Simulation summary

CdI2-type ZrSe2, neutral vacant Se site (VSe), Se-rich chemical potentials
functional: r2SCAN+rVV10
defect formation energy: 3.07 eV

mitrofanovite Pt3Te4, neutral vacant Pt site (VPt), 6c position, (x, y, z) = (0, 0, 0.15), platinum-rich environment
functional: r2SCAN+rVV10
defect formation energy: 2.17 eV

Chevrel-phase BiMo6Se8, neutral vacant Se site (VSe) (3-fold site), 30-atom supercell, referenced to the pure elements
functional: HSE06
remark: doubtful: it includes the strain energy of another functional's geometry
defect formation energy: 2.74 eV

MgBa2B2S6 in C2/m, neutral vacant B site (VB), 33-atom supercell, referenced to the pure elements
functional: AM05
remark: doubtful: it includes the strain energy of another functional's geometry
defect formation energy: 2.98 eV

WFr2F6 in Fm-3m, neutral vacant Fr site (VFr), 36-atom supercell, referenced to the pure elements
functional: PET-MAD-S 1.6 (machine-learned potential)
defect formation energy: 1.94 eV

Al4IrNiCo2 in R-3m, neutral vacant Co site (VCo), Co-rich chemical potentials
functional: r2SCAN
defect formation energy: 0.80 eV

Al3Ru6NbTi2 in C2/m, neutral vacant Ru site (VRu) (next to 4 Al, 2 Nb and 2 Ti), 24-atom supercell, referenced to the pure elements
functional: r2SCAN+rVV10
remark: doubtful: it includes the strain energy of another functional's geometry
defect formation energy: 2.69 eV

Pd5In in R32, neutral In vacancy, 24-atom cell, Pd-rich
functional: PET-OMAD-S (machine-learned potential)
defect formation energy: 1.71 eV

Ga5Pt2Ba in Immm, neutral vacant Ga site (VGa), Ga-rich chemical potentials
functional: r2SCAN
defect formation energy: 0.98 eV

Ni3IrGe2 in Pmc2_1, neutral vacant Ni site (VNi) (4-fold site), 24-atom supercell, referenced to the pure elements
functional: HSE06
remark: doubtful: it includes the strain energy of another functional's geometry
defect formation energy: 0.81 eV

Pb6S2Se3Te in P-3m1, neutral vacant S site (VS), 36-atom supercell, referenced to the pure elements
functional: rev-vdW-DF2
remark: doubtful: it includes the strain energy of another functional's geometry
defect formation energy: 2.33 eV

Rh5Sc3B2 in P4/mbm, neutral vacant Rh site (VRh), 2c position, (x, y, z) = (0, 0.5, 0.5), rhodium-rich environment
functional: r2SCAN
defect formation energy: 2.52 eV

Ti5TaAl6 in Cmmm, neutral Al-on-Ti antisite (next to 8 Al, 1 Ta and 3 Ti), 36-atom cell, from the pure elements
functional: HSE06
remark: doubtful: it includes the strain energy of another functional's geometry
defect formation energy: 0.36 eV

OsCs2O2F4 in C2/m, neutral vacant O site (VO), 36-atom supercell, referenced to the pure elements
functional: HSE06
remark: doubtful: it includes the strain energy of another functional's geometry
defect formation energy: 2.48 eV

KNaSn2Cl6 in R3, neutral Sn interstitial, 30-atom cell, from the pure elements
functional: vdW-DF3-opt2
defect formation energy: 1.29 eV

Fe2YB2 in I4/mmm, neutral vacant Y site (VY), Y-rich chemical potentials
functional: r2SCAN
defect formation energy: 4.43 eV

InCa3P3 in Pnma, neutral vacant P site (VP), 4c position, (x, y, z) = (0.05, 0.25, 0.37), phosphorus-rich environment
functional: r2SCAN
defect formation energy: 2.40 eV

Ba2TiRuO6 in Fm-3m, neutral Ru-on-Ti antisite, 40-atom cell, from the pure elements
functional: vdW-DF3-opt1
defect formation energy: 7.16 eV

Zn4Rh2GeSi in P-6m2, neutral vacant Rh site (VRh) (next to 3 Ge and 8 Zn), 32-atom supercell, referenced to the pure elements
functional: PBEsol
defect formation energy: 1.97 eV

cubic LaAlO3 in Pm-3m, neutral La vacancy, La-rich
functional: r2SCAN
defect formation energy: 13.04 eV

In2GaAl4P7 in Imm2, neutral Al-on-In antisite, 28-atom cell, from the pure elements
functional: vdW-DF-C09
remark: doubtful: it includes the strain energy of another functional's geometry
defect formation energy: -0.96 eV

Ga4In2N5As in P3, neutral In self-interstitial (In_i), 36-atom supercell, referenced to the pure elements
functional: LDA
remark: doubtful: it includes the strain energy of another functional's geometry
defect formation energy: 6.77 eV

TaVO5 in Pnma, neutral O vacancy, site 4a at 0 0 0, O-rich
functional: r2SCAN
defect formation energy: 4.53 eV

TiSe3 in P2_1/m, neutral vacant Ti site (VTi), Ti-rich chemical potentials
functional: r2SCAN+rVV10
remark: ends as Se on Ti's site beside a vacancy of Se
defect formation energy: 5.18 eV

CoVSi in R-3m, neutral vanadium self-interstitial, 24-atom supercell, referenced to the pure elements
functional: PBEsol
defect formation energy: -0.81 eV

TiZrBa2O6 in Fm-3m, neutral Ti self-interstitial (Ti_i), 30-atom supercell, referenced to the pure elements
functional: r2SCAN
defect formation energy: 4.97 eV

PtSe in P4_2/m, neutral vacant Pt site (VPt) (site 1 of 3), supercell size: 32 atoms, chemical potential limit: Pt-rich
functional: r2SCAN
defect formation energy: 1.92 eV

TiZrGeSi3 in C222_1, neutral Zr-on-Si antisite defect (ZrSi) (14-fold site), 36-atom supercell, referenced to the pure elements
functional: HSE06
remark: doubtful: it includes the strain energy of another functional's geometry
defect formation energy: 0.94 eV

BaMg3La2 in P4/mmm, neutral La vacancy, 24-atom cell, from the pure elements
functional: optB88-vdW
remark: doubtful: it includes the strain energy of another functional's geometry
defect formation energy: 1.64 eV

SiO2 in P1, neutral vacant O site (VO) (site 2 of 8), supercell size: 24 atoms, chemical potential limit: O-rich
functional: SevenNet-0 (machine-learned potential)
defect formation energy: 5.70 eV

NiTaSi in P-62m, neutral vacant Ni site (VNi), 27-atom supercell, referenced to the pure elements
functional: HSE06
remark: doubtful: it includes the strain energy of another functional's geometry
defect formation energy: 2.29 eV

NiCr3Ru4B8O24 in P-1, neutral vacant O site (VO), O-rich chemical potentials
functional: r2SCAN
defect formation energy: 5.40 eV